DFT-PBEsol predicts that Pb3STe2 (P-3m1) has a theoretical band gap of 0.45 eV.

r2SCAN with HSE06 band edges gives the point defect V_{Mg} in Mg3ZnO4 (Pmmm) (on the 1a site, fractional coordinates 0, 0, 0) (remark: further charges may be stable) a transition level above valence band (-1/-2) of 1.02 eV and a transition level below conduction band (-1/-2) of 3.86 eV.

vdW-DF-cx gives Li2MgGa (Fm-3m) a lowest optical phonon at the zone centre (negative if imaginary) of 147.9 cm⁻¹.

DFT-r2SCAN predicts that half-Heusler MgNiSb has a least plasma energy over polarisations of 5.88 eV, a ratio of the second-greatest to the greatest of the three principal plasma energies of 1, a share of sunlight that a flat surface absorbs of 45 %, a transmittance of daylight through a film 200 nm thick of 7 %, a plasmonic quality −ε1/ε2 at 555 nm of 0.00 and a reflectance at 555 nm of 10 %.

DFT-r2SCAN gives ScRuGe (P-62m) a shear modulus of 91 GPa and a Young's modulus of 229 GPa.

r2SCAN+rVV10 and r2SCAN predicts that AgCdInS3 (Cm) has an electron Frohlich coupling of 0.387, an electron polaron binding of 13 meV, an electron polaron mass of 0.14 m_e, a hole Frohlich coupling of 1.30, a hole polaron binding of 45 meV and a mean longitudinal polar phonon of 33 meV.

DFT-PBEsol gives NiCuZnAl (F-43m) a lowest optical phonon at the zone centre (negative if imaginary) of 155.9 cm⁻¹.

DFT-r2SCAN predicts that Ca2PdAuAl4 (Amm2) has a resistivity times mean free path along worst axis of 18.7 ×10⁻¹⁶ Ω m².

DFT-r2SCAN predicts that SrCaSn2O6 (Imm2) has a lowest optical phonon at the zone centre (negative if imaginary) of 14.60 cm⁻¹, a mean electronic relative permittivity of 3.943 and a long-wavelength refractive index (mean over directions) of 1.986.

SCAN gives CaC2 (I4/mmm) a theoretical least direct gap of 2.70 eV.

r2SCAN with spin–orbit coupling predicts that electrons in the conduction band of Sr5CaTe6 (C2/m) has a Seebeck coefficient at 300 K (doping 1e+18 per cm³) of -482 μV/K, a Seebeck coefficient at 300 K (doping 1e+19 per cm³) of -287 μV/K, a Seebeck coefficient at 300 K (doping 1e+20 per cm³) of -116 μV/K and a Seebeck coefficient at 300 K (doping 1e+21 per cm³) of -25 μV/K.

r2SCAN+rVV10 with HSE06 band edges gives the point defect F_{Se} in MgZnSe2 (P-4m2) a transition level above valence band (+1/-1) of 2.38 eV and a transition level below conduction band (+1/-1) of 0.56 eV.

r2SCAN+rVV10 predicts that P3121 IrGe4(10-10) on top of C2221 Y3TaO7(110) has a shortest distance across of 1.90 Å and an interface dipole of 1.44 eV.

DFT-r2SCAN gives LaAgAu (Pmma) a bulk modulus of 69 GPa.

r2SCAN with HSE06 band edges predicts that F vacancy in rutile MgF2 (P42/mnm) has a zero phonon line (hole capture at charge 0) of 6.97 eV, a relaxation energy (hole capture at charge 0) of 2.11 eV, a mean phonon energy (hole capture at charge 0) of 51 meV, a lower bound on the Huang Rhys factor (hole capture at charge 0) of 41.0, a classical barrier to nonradiative capture (hole capture at charge 0) of 2.79 eV and an emission peak if radiative (hole capture at charge 0) of 4.86 eV.

r2SCAN with spin–orbit coupling predicts that holes in LiBaSb (P63/mmc) (remark: The undoped crystal's own electrons and holes change the coefficient by 10 μV/K or more up to 10¹⁸ per cm³ at 900 K, and the second set's often at heavier doping and lower temperature too. Those values hang on the gap, and on giving electrons and holes the same relaxation time. r2SCAN usually makes a gap too narrow. HSE06 gives these bands a gap of 1.04 eV) has a highest power factor over relaxation time (300 K) of 4.1 ×10¹⁰ W/(m K² s), a highest power factor over relaxation time (600 K) of 11 ×10¹⁰ W/(m K² s) and a highest power factor over relaxation time (900 K) of 18 ×10¹⁰ W/(m K² s).

DFT-HSE06 gives AgMo3O6(PO4)2 (P21/m) a sizes of the largest moments within atomic spheres (Mo) of 0.39 μB.

r2SCAN+rVV10 predicts that C18H30CoN8O10 (P-1) has an energy above hull of 156 meV/atom, a cohesive energy of 4.62 eV/atom and a density of 1.66 g/cm³.

DFT-HSE06 predicts that K2UO4 (I4/mmm) has a theoretical smallest direct gap of 4.140 eV and a hole mass (harmonic mean over directions) of 4.255 m_e.

r2SCAN+rVV10 with HSE06 band edges predicts that Pm-3m BaZrO3(100) covered by I4/mmm In(001) (remark: this method failed a lab check: a barrier's change between two metals on one substrate) has an electron barrier of 1.13 eV and a hole barrier of 3.55 eV.

r2SCAN+rVV10, from the optical spectrum predicts that LiCuGa2 (Fm-3m) has a plasma energy of the free electrons of 8.03 eV.

DFT-r2SCAN gives U2TiC2 (Cmcm) a density of 13.33 g/cm³, an energy above competing phases of 119 meV/atom, a cohesive energy of 6.59 eV/atom and a states at Fermi level of 0.85 per eV per atom.

DFT-r2SCAN gives CaLa2Pd3 (P4/mmm) a mean Bader basin volume (Ca) of 14.4 Å³, a mean Bader basin volume (La) of 21.8 Å³ and a mean Bader basin volume (Pd) of 28.3 Å³.

DFT-r2SCAN gives ZrTi4N2 (R-3m) a volume of 13.9 Å³ per atom.

DFT-r2SCAN predicts that Fe2Ni8Rh (C2/m) has a magnetic moment of 1.14 μB per atom.

DFT-r2SCAN gives BaSr2OsO6(O2) (P2/m) a magnetic moment of 0.00 μB per atom.

DFT-r2SCAN predicts that Fe10Al6B (P-31m) has a magnetisation of 1.30 T and a spin polarisation at Fermi level of -50 %.

DFT-r2SCAN gives Na5Er4Si4O16F (I-4) (calculated at 300 K) a median free path (heat carriers) of 21 nm, a median speed (heat carriers) of 2.9 km/s and a median lifetime (heat carriers) of 5.5 ps.

DFT-HSE06 predicts that an As_{Si}-Mg_{Si} pair in low quartz (SiO2) (remark: the host may rearrange around As_Si–Mg_Si(+2); the host may rearrange around Mg_Si(+1); a lower state of Mg_Si(+1) may be missing) has a binding energy (positive if they attract) (Fermi level at the valence band's top) of 0.43 eV.

DFT-r2SCAN predicts that Nb4CS5 (C2/m) has a bulk modulus of 90 GPa.

r2SCAN+rVV10 gives CdSb2 (Pna21) a lattice thermal conductivity along a at 300 K by the Boltzmann equation in r2SCAN of 2.80 W/(m K), a lattice thermal conductivity along b at 300 K by the Boltzmann equation in r2SCAN of 2.92 W/(m K), a lattice thermal conductivity along c at 300 K by the Boltzmann equation in r2SCAN of 3.15 W/(m K), a free path beyond which half of the heat is carried at 300 K by the Boltzmann equation in r2SCAN of 140.0 nm, a mean lattice thermal conductivity with one isotope of each element at 300 K by the Boltzmann equation in r2SCAN of 2.97 W/(m K) and a share of the heat-carrying phonons' scattering that is by four-phonon collisions at 300 K by the Boltzmann equation in r2SCAN of 15.4 %.

DFT-HSE06 gives the point defect Sb_{Ge} in K3H2GeNO3 (P-1) (1 out of 4) a substitution energy of 2.74 eV.